compound, symmetry, theory, unit cell volume (9 atoms) [Å³]
trigonal SnTaAsO6, P312, LDA+U, 104.4